First-principles data

Formula & Symmetry & System & Method & E_f [eV] \\
\hline
W₃Ta₃B₄ & C2 & neutral B monovacancy (V_B) (site 2 of 3), supercell size: 30 atoms, reference: pure elements & r2SCAN meta-GGA & 2.19 \\